Calculated properties

r2SCAN+rVV10 predicts that a (110)-oriented surface of TlNdP2S7 (P21/c, #14) (outermost layer S, subsurface TlS, from the bulk band edges) (remark: 4f levels left out) has a surface electron affinity of 3.67 eV. r2SCAN+rVV10 predicts that AgBiO2 (P21/m) has an electron mass within layers of 0.55 m_e, an electron density of states mass of 0.87 m_e, an effective density of conduction states at 300 K of 2e+19 per cm³, a distance to the next conduction band of 0.62 eV, a hole mass of 3.5 m_e and a hole mass within layers of 3.3 m_e. LDA gives a (100)-oriented surface of Sc2Se (Pnma, #62) (7.2 Å slab) a work function of 3.64 eV. r²SCAN predicts that VP4 (C2/c, #15) has a states at the Fermi level of 0.24 per eV per atom. r²SCAN predicts that ZnGa2Al4 (P21/m) has a states at the Fermi level per eV per atom of its element (Zn 3d) of 0.013, a states at the Fermi level per eV per atom of its element (Ga 4s) of 0.086, a states at the Fermi level per eV per atom of its element (Ga 4p) of 0.31 and a states at the Fermi level per eV per atom of its element (Al 3p) of 0.27. r2SCAN+rVV10 gives GeSiAsP (P3m1, #156) a rms displacement at 298 K (Ge, c) of 0.120 Å, a rms displacement at 298 K (Ge, perpendicular to c) of 0.088 Å, a rms displacement at 298 K (Si, c) of 0.118 Å, a rms displacement at 298 K (Si, perpendicular to c) of 0.084 Å, a rms displacement at 298 K (As, c) of 0.119 Å and a rms displacement at 298 K (As, perpendicular to c) of 0.091 Å. SCAN+rVV10 gives Sc3As2S (P63/mmc, #194) (remark: doubtful: it includes the strain energy of another functional's geometry) an energy of formation of -1.76 eV per atom. SevenNet-l3i5 (machine-learned potential) gives chalcopyrite CdSnP2 (I-42d) (+3% biaxial strain in the (001) plane) a volume of 26.9 Å³ per atom. r²SCAN predicts that NaCr2PaO8 (I-4m2, #119) has an electron mass (along c) of 1.1 m_e. r2SCAN+rVV10 gives NaSr2AcTe4 (P2/m) a distance to the next valence band of 0.00 eV. r²SCAN gives Ba2Au7In (P-4m2, #115) a reflectance (450 nm) of 45 %, a reflectance (550 nm) of 55 %, a reflectance (633 nm) of 62 % and a reflectance (650 nm) of 64 %. PBEsol gives Ca3Cd2Se4Te (Cm, #8) (remark: doubtful) a hole mass (harmonic mean over directions) of 0.381 m_e. r2SCAN+rVV10, against HSE06's band edges predicts that Mo_In in InAsS4 (I-4, #82) has a defect's donor level, below the conduction-band bottom of 1.38 eV, a defect's acceptor level, above the valence-band top of 1.83 eV and a defect's deepest level, from the nearer band edge of 1.38 eV. LDA predicts that K2PbSnO4 (P-6m2, #187) (remark: doubtful: it includes the strain energy of another functional's geometry) has an energy of formation of -1.40 eV per atom. HSE06 predicts that SnP2Se6 (R3) has a theoretical layer band gap of 1.60 eV. HSE06 gives NaUTiS4 (Imma, #74) a theoretical least direct gap of 1.70 eV. r2SCAN shifted to the HSE06 gap predicts that Ba2BiNpO6 (C2/m, #12) has an onset of direct absorption at 1 per μm of 3.24 eV, a theoretical onset above band gap of 0.33 eV, an onset of direct absorption at 10 per μm of 4.29 eV, a direct absorption at 589 nm of 0.00 per μm and an efficiency of an ideal solar cell 0.5 μm thick by direct absorption of 2.4 %. r2SCAN+rVV10 gives RhBr3 (P-31c) an electron density of states mass of 12 m_e, an effective density of conduction states at 300 K of 9.9e+20 per cm³, a distance to the next conduction band of 0.00 eV, a hole mass of 2.0 m_e, a hole density of states mass of 4.6 m_e and an effective density of valence states at 300 K of 2.5e+20 per cm³. HSE06 predicts that CaLa2As2 (P4/mbm, #127) (remark: doubtful: it includes the strain energy of another functional's geometry) has an energy of formation of -1.42 eV per atom. r2SCAN+rVV10 gives C34H32CoN6O6 (P-1, #2) an elastic constant (C44) of 12.5 GPa, an elastic constant (C55) of 10.8 GPa, an elastic constant (C66) of 11.0 GPa, an elastic constant (C14) of 4.3 GPa, an elastic constant (C15) of -5.0 GPa and an elastic constant (C16) of -1.5 GPa. GW (G0W0 from r2SCAN) predicts that a (100)-oriented surface of MgZnO2 (Pmma, #51) (10.6 Å slab) has a theoretical band gap of 4.89 eV. In the lab, Mg0.5Zn0.5O (alloy) shows a band gap of 4.5 eV (film, metastable solid solution). PBEsol predicts that Ge4Sn2SiC (Pm) has an energy of formation of 0.39 eV per atom. r2SCAN+rVV10 predicts that tin(100) on a tantalum nitride (10−11) (ε-TaN structure) substrate has a work of separation of 1.78 J/m², a work of adhesion (at most twice the metal's surface energy) of 1.19 J/m², a contact angle of 0 degrees and a spacing of 1.94 Å. r2SCANh gives Be2GeS4 (I-42m, #121) a theoretical band gap of 3.12 eV.